Computed values

Task: estimate the r2SCAN meta-GGA result for Ba5O4 (barium oxide) [I4/m].
Answer: shear modulus 28 GPa and Young's modulus 72 GPa

Q: What does r2SCAN+rVV10 give for LaAgMgTe3 [P21/m]?
A: The shear modulus is 22.1 GPa, the Young's modulus is 56.9 GPa, the Poisson ratio is 0.29, the density is 6.30 g/cm³, the hydrostatic bulk modulus is 42.3 GPa and the universal anisotropy index is 0.55.

Q: What does r2SCAN+U give for CoPO4 [Pna2_1]?
A: The shear modulus is 13.8 GPa, the Young's modulus is 31.9 GPa, the Poisson ratio is 0.15, the density is 2.90 g/cm³, the hydrostatic bulk modulus is 15.0 GPa and the universal anisotropy index is 1.4.

Task: estimate the r2SCAN meta-GGA result for Ba2Zn5Ge3 (barium zinc germanide) [Ibam].
Answer: shear modulus 36 GPa and Young's modulus 90 GPa

Task: estimate the r2SCAN+rVV10 result for RbAg2AsS4 [I-42m].
Answer: shear modulus 10 GPa and Young's modulus 28 GPa

Task: estimate the r2SCAN meta-GGA result for La2FeAgC [P4/mmm].
Answer: shear modulus 38.2 GPa, Young's modulus 98.6 GPa, Poisson ratio 0.29, density 6.87 g/cm³, hydrostatic bulk modulus 78.4 GPa and universal anisotropy index 1.3

Task: estimate the r2SCAN meta-GGA result for intermetallic SrCu6Al6 [Immm].
Answer: shear modulus 73.9 GPa, Young's modulus 180 GPa, Poisson ratio 0.22, density 5.44 g/cm³, hydrostatic bulk modulus 105 GPa and universal anisotropy index 0.21

Task: estimate the r2SCAN meta-GGA result for Y5MgZn6 [Immm].
Answer: shear modulus 37.4 GPa, Young's modulus 93.5 GPa, Poisson ratio 0.25, density 5.47 g/cm³, hydrostatic bulk modulus 62.2 GPa and universal anisotropy index 0.33

Q: What does r2SCAN meta-GGA give for intermetallic Zr2VIr3 [P6_3/mmc]?
A: The shear modulus is 105 GPa, the Young's modulus is 275 GPa, the Poisson ratio is 0.31, the density is 13.6 g/cm³, the hydrostatic bulk modulus is 239 GPa and the universal anisotropy index is 0.67.

Task: estimate the r2SCAN meta-GGA result for Pd5CuAs [P4/mmm].
Answer: shear modulus 53.9 GPa, Young's modulus 146 GPa, Poisson ratio 0.35, density 10.5 g/cm³, hydrostatic bulk modulus 166 GPa and universal anisotropy index 0.32

Q: What does r2SCAN meta-GGA give for MgNb4O10 (magnesium niobium oxide) [P1]?
A: The shear modulus is 79.6 GPa, the Young's modulus is 205 GPa, the Poisson ratio is 0.29, the density is 5.21 g/cm³, the hydrostatic bulk modulus is 159 GPa and the universal anisotropy index is 0.31.

Q: What does r2SCAN+rVV10 give for C9H18N4O6 [P1]?
A: The shear modulus is 9.2 GPa, the Young's modulus is 24.0 GPa, the Poisson ratio is 0.31, the density is 1.50 g/cm³, the hydrostatic bulk modulus is 17.8 GPa and the universal anisotropy index is 1.8.

Q: What does r2SCAN meta-GGA give for PdSO4 [C2/c]?
A: The shear modulus is 13 GPa and the Young's modulus is 32 GPa.

Task: estimate the r2SCAN meta-GGA result for Rh2AlSi (rhodium aluminum silicide) [Cmcm].
Answer: shear modulus 75.1 GPa, Young's modulus 201 GPa, Poisson ratio 0.34, density 8.06 g/cm³, hydrostatic bulk modulus 204 GPa and universal anisotropy index 0.95

Q: What does r2SCAN meta-GGA give for BaFeGe2 (barium iron germanide) [C2/m]?
A: The shear modulus is 30.6 GPa, the Young's modulus is 77.9 GPa, the Poisson ratio is 0.27, the density is 6.05 g/cm³, the hydrostatic bulk modulus is 57.4 GPa and the universal anisotropy index is 0.30.

Q: What does r2SCAN meta-GGA give for Ca2NiP2 (calcium nickel phosphide) [C2/m]?
A: The shear modulus is 46.1 GPa, the Young's modulus is 115 GPa, the Poisson ratio is 0.25, the density is 3.40 g/cm³, the hydrostatic bulk modulus is 74.7 GPa and the universal anisotropy index is 0.43.